Calculated properties

crystal, symmetry, theory, remark, result
RuIr₃, Fmmm, r2SCAN meta-GGA, -, volume of the conventional unit cell 225.5 Å³; number of atoms in the cell 16
InGeSb, Pmn2₁, r2SCAN+rVV10, -, volume of the conventional unit cell (Z = 4) 364.3 Å³
Nb₂MgSr₃O₉, P-3m1, r2SCAN meta-GGA, -, volume of the conventional unit cell 192.8 Å³; number of formula units Z 1
Ta2Ag9Ni, P4/mmm, r2SCAN meta-GGA, -, volume of the conventional unit cell 204.2 Å³; number of atoms in the cell 12; volume per atom 17.01 Å³
K2NaAlF6, Fm-3m, MACE-MPA-0 (machine-learned potential), -, volume of the conventional unit cell 564.6 Å³; number of atoms in the cell 40
InGa4Sb5, R3m, r2SCAN+rVV10, -, volume of the conventional unit cell (hexagonal axes) 891.9 Å³; number of formula units Z 3; volume per atom 29.73 Å³
MgTiO3, Cmcm, SevenNet-0 (machine-learned potential), -, volume of the conventional unit cell 197.6 Å³; number of atoms in the cell 20
TlSbPF, R3m, DFT-LDA, doubtful: it relaxed to a cell whose proportions differ from the given one's by over 8%, volume of the conventional unit cell (hexagonal axes) 257.9 Å³; number of atoms in the cell 12; volume per atom 21.49 Å³